Computed values

Crystal; Space group; System; Theory; Energy in RPBE above the mixture of its competing phases [meV per atom]
Ge6InTe8; R-3; compare: mixture; RPBE against the same mixture relaxed again; 74